| crystal | space group | theory | remark | result |
|---|---|---|---|---|
| CuNb$_2$S$_4$ | P3m1, no. 156 | r2SCAN+rVV10 | - | unit cell volume 124.2 Å³; number of atoms in the cell 7; volume per atom 17.75 Å³ |
| SnHf2SiO8 | Pm | WC | - | unit cell volume 135.1 Å³; number of formula units Z 1; volume per atom 11.26 Å³ |
| sodium cyanide | R3m, no. 160 | DFT-HSE06 | - | unit cell volume (hexagonal axes, 9 atoms) 148.4 Å³ |
| AgCuAl$_2$ | P$\bar{6}$m2, no. 187 | EAM (force field) | doubtful: it relaxed to a cell whose proportions differ from the given one's by over 8% | unit cell volume (4 atoms) 62.43 Å³; volume per atom 15.61 Å³ |
| Mn$_4$Bi$_3$As | P$\bar{6}$m2, no. 187 | MACE-MPA-0 (machine-learned potential) | - | unit cell volume (Z = 1) 171.9 Å³ |
| Co2AlGa2 | P-3m1 | PET-OMat-S (machine-learned potential) | - | unit cell volume (5 atoms) 68.79 Å³ |
| Ag$_3$NiNbO$_5$ | P2$_1$, no. 4 | r2SCAN+U | - | unit cell volume 1090 Å³; number of atoms in the cell 80 |
| Sb3Se4 | P63/m | PET-OMat-S (machine-learned potential) | - | unit cell volume 400.0 Å³; number of formula units Z 2; volume per atom 28.57 Å³ |
| Cu$_6$GeWSe$_8$ | F$\bar{4}$3m, no. 216 | DFT-PBEsol | - | unit cell volume (64 atoms) 1358 Å³ |
| Sc$_2$Pd$_3$Au$_4$ | C2/m, no. 12 | DFT-r2SCAN | - | unit cell volume (18 atoms) 303.7 Å³ |
| MgCd3S4 | I-42m | r2SCAN-L | - | unit cell volume (16 atoms) 395.3 Å³ |
| ZnHg$_4$Se$_2$Te$_3$ | C2/m, no. 12 | DFT-PBEsol | - | unit cell volume 493.4 Å³; number of formula units Z 2 |
| ordered Ba$_{0.5}$Ca$_{0.5}$S | P4/n, no. 85 | DFT-r2SCAN | - | unit cell volume (80 atoms) 2270 Å³; volume per atom 28.37 Å³ |
| ZrWC2 | P-6m2 | DFT-PBEsol | - | unit cell volume 46.04 Å³; number of atoms in the cell 4 |
| Hf$_2$GaAs$_3$ | P$\bar{4}$m2, no. 115 | SevenNet-0 (machine-learned potential) | - | unit cell volume 113.3 Å³; number of formula units Z 1 |
| WMo3S7Se | P3m1 | r2SCAN+rVV10 | - | unit cell volume 220.6 Å³; number of formula units Z 1 |
| PtTi$_2$O$_6$ | C2/c, no. 15 | DFT-r2SCAN | - | unit cell volume (36 atoms) 418.7 Å³ |
| ScAlZnO$_4$ | R3m, no. 160 | WC | - | unit cell volume (hexagonal axes) 227.1 Å³; number of formula units Z 3 |
| NbVRu$_4$Zn$_2$ | P4/mmm, no. 123 | optPBE-vdW | - | unit cell volume (8 atoms) 115.0 Å³ |
| Na$_3$Fe$_4$CrO$_9$ | C2/c, no. 15 | r2SCAN+rVV10 | - | unit cell volume 829.6 Å³; number of atoms in the cell 68 |
| Mg$_3$PbS$_4$ | Pm$\bar{3}$m, no. 221 | LAK | - | unit cell volume 167.2 Å³; number of formula units Z 1 |
| V3O4F2 | P21 | r2SCAN+U | - | unit cell volume (18 atoms) 190.8 Å³ |
| K$_2$ZrP$_2$ | Ibam, no. 72 | DFT-PBE | - | unit cell volume (20 atoms) 652.4 Å³; volume per atom 32.62 Å³ |
| SiGe | Cm, no. 8 | GFN1-xTB (tight binding) | - | unit cell volume 554.5 Å³; number of formula units Z 12; volume per atom 23.10 Å³ |